First-principles data

Within r²SCAN with spin–orbit coupling, conduction electrons in Y₆WO₁₂ [No. 148] (remark: The electrons are so heavy that they may hop rather than move in bands, which the calculation assumes) is found to have a thermopower at 300 K for a doping level of 1e+18 cm⁻³ of -747 μV/K, a thermopower at 300 K for a doping level of 1e+19 cm⁻³ of -548 μV/K, a thermopower at 300 K for a doping level of 1e+20 cm⁻³ of -349 μV/K and a thermopower at 300 K for a doping level of 1e+21 cm⁻³ of -142 μV/K.

Within DFT-r2SCAN, the (210) surface of Fe2Pd [Fd-3m] is found to have an E_surf of 2.1 J/m².

Within DFT-HSE06, Na₂ThP₂ [No. 164] is found to have a bulk modulus B of 51 GPa.

Within EAM (force field), Ta₂CoNi₃ [No. 166] is found to have a Debye temperature ΘD from the average sound velocity of 334.3 K.

Zn2In2O5 [R3m] was studied in DFT-r2SCAN, where its magnetic moment per atom equals 0.0 μB/atom.

Within DFT-r2SCAN, Cd₂OS [No. 156] (at 0.5 GPa) is found to have a lowest optical-branch frequency at the BZ center (negative for an imaginary mode) of 41.03 1/cm.

Within r²SCAN with spin–orbit coupling, orthorhombic Ca₃AsN is found to have a ni(600 K) of 2.6e+14 per cm³ and a ni(900 K) of 3.1e+16 per cm³.

P6/mmm LaGa2(10-11) on Cmcm YGe3(001) was studied in r²SCAN+rVV10, where its W_sep equals 1.68 J/m², its shortest film–substrate distance equals 2.52 Å and its contact potential difference equals -0.43 eV.

Within DFT-HSE06, the Cl_O defect in Ba₂Ga₆O₁₁ [No. 58] (site 4g at 0.06 0.3 0) (remark: further charges may be stable) is found to have a (-/+) thermodynamic transition level above the valence band edge of 4.09 eV and a (-/+) thermodynamic transition level below the conduction band edge of 0.45 eV.

Tl₃SrMn₂Cl₉ [No. 164] was studied in r²SCAN+U+rVV10, where its E_above_hull equals 58 meV per atom, its density equals 4.44 g/cc and its formation enthalpy with spin-orbit coupling equals -1.618 eV per atom.

Within r²SCAN+U, Mn2V3O8 [P63] is found to have a bulk modulus B of 141 GPa.

Within PET-OMat-S (machine-learned potential), Ag₂GaBS₄ [No. 82] is found to have a cell volume per atom of 19 Å³/atom.

Within r²SCAN+U, LiFeV₂O₇ [No. 9] is found to have a maximum local magnetic moment of 3.89 Bohr magnetons, a magnetization of 0.00 T and a ferromagnetic stabilization energy relative to the lowest competing magnetic order of -6 meV per magnetic atom.

Within DFT-r2SCAN, Au₂SbSe [No. 8] is found to have an elastic modulus c46 of 9.6 GPa.

Within SevenNet-l3i5 (machine-learned potential), Na₂CdBr₄ [No. 65] is found to have an enthalpy of formation of -1.4 eV per atom.

Within DFT-r2SCAN, CaNiCuGa [No. 160] is found to have an electric field gradient (EFG) Vzz at calcium nuclei of -3.62 ×10²¹ V/m², a calcium electric field gradient (EFG) asymmetry parameter of 0.00, a modulus of the calcium nuclear quadrupole coupling e²Qq/h of 3.57 MHz, a position of the highest-frequency peak in the calcium NQR spectrum of 0.765 MHz, an electric field gradient (EFG) Vzz at nickel nuclei of 4.12 ×10²¹ V/m² and a nickel electric field gradient (EFG) asymmetry parameter of 0.00.

Within DFT (LDA), Nb5Ga4 [P63/mcm] is found to have a modulus of rigidity of 99 GPa and an E-modulus of 252 GPa.

trigonal HfTe₂(0001) on cubic NiAl(111) was studied in r²SCAN+rVV10, where its W_sep equals 1.34 J/m², its shortest film–substrate distance equals 2.48 Å and its contact potential difference equals 0.503 eV.

Within DFT-r2SCAN, a BaPt₂Ga₂(100) slab [No. 14] (terminated by Ga over Pt and Ba) is found to have a direction-averaged surface stress (tensile positive) of 0.7 N/m.

InAl2P3 [P3m1] was studied in DFT-PBEsol, where its computed lowest direct bandgap equals 1.829 eV.

Within DFT-r2SCAN, HfIr₆Si₄ [No. 187] (remark: metallic, and in good metals electrons carry most of the heat) is found to have a ratio of bulk modulus to shear modulus of 2.62, a P-wave velocity VP of 5.24 km/s, a speed of sound (transverse waves) of 2.63 km/s, a Debye-averaged speed of sound of 2.95 km/s, a Debye temperature of 362 K and an amorphous limit of the lattice thermal conductivity of 0.99 W/m-K.

Within r²SCAN+rVV10, Sn₂GeSe₃ [No. 71] is found to have an interband imaginary permittivity ε″ at 0.5 eV of 17, an interband imaginary permittivity ε″ at 0.75 eV of 17, an interband imaginary permittivity ε″ at 1 eV of 26, an interband imaginary permittivity ε″ at 1.25 eV of 31, an interband imaginary permittivity ε″ at 1.5 eV of 39 and an interband imaginary permittivity ε″ at 2 eV of 45.

Within HSE06 with spin–orbit coupling, rock-salt YP [Fm-3m] is found to have a σ/τ (undoped, 300 K) of 38 ×10¹⁸ per Ω m s, a σ/τ (undoped, 600 K) of 41 ×10¹⁸ per Ω m s and a σ/τ (undoped, 900 K) of 45 ×10¹⁸ per Ω m s.

Within r²SCAN on a learned potential's paths, Zn migration by the vacancy mechanism in Zn3V2O8 [Cmce] (charge: 2, path: the easiest) is found to have a migration barrier of 0.84 eV.

Within DFT-r2SCAN, La₂PdPt₃In₂ [No. 156] is found to have a lightness in the CIE L*a*b* color space of 72, a colour parameter a* of 6, a b* coordinate in CIELAB colour space of 0.00 and a C* (CIELAB color) of 6.

The (Lu_Hf–S_O) defect complex in baddeleyite-type HfO₂ was studied in DFT-HSE06 (remark: a level of Lu_Hf–S_O may be missing), where its complex binding energy for Lu_Hf⁻ + S_O⁴⁺ ⇌ (Lu_Hf-S_O)³⁺ (isolated defects minus complex) equals 1.24 eV, its complex binding energy for Lu_Hf⁻ + S_O²⁺ ⇌ (Lu_Hf-S_O)⁺ (isolated defects minus complex) equals 0.76 eV and its complex binding energy for Lu_Hf⁻ + S_O⁰ ⇌ (Lu_Hf-S_O)⁻ (isolated defects minus complex) equals 0.19 eV.

cubic YB₁₂(111) on orthorhombic Cu₃Sn(100) was studied in r²SCAN+rVV10, where its W_sep equals 3.43 J/m², its shortest film–substrate distance equals 2.12 Å and its contact potential difference equals 1.22 eV.

Ag5VO4F2 [Amm2] was studied in r²SCAN shifted to the HSE06 gap, where its refractive index at 589 nm for light polarized along a equals 2.34, its RI at 589 nm (along b) equals 2.25 and its real part of the refractive index for E ∥ c at 589 nm equals 2.38.

PbBi₂HfO₆ [No. 146] was studied in DFT-r2SCAN, where its lowest optical-branch frequency at the BZ center (negative for an imaginary mode) equals 68.31 1/cm, its ⟨ε∞⟩ equals 5.896, its orientationally averaged refractive index in the long-wavelength limit equals 2.428 and its signed birefringence (nε − nω) equals -0.088.

a Zn₃BeS₄(120) slab [No. 31] was studied in r²SCAN+rVV10, where its E_surf equals 0.7 J/m².

Within DFT-r2SCAN, HfMnZn₂ [No. 31] is found to have a cell volume per atom of 16 Å³/atom.

orthorhombic NiSi(001) on tetragonal FePt(001) was studied in r²SCAN+rVV10, where its W_sep equals 4.29 J/m², its shortest film–substrate distance equals 2.30 Å and its contact potential difference equals 0.07 eV.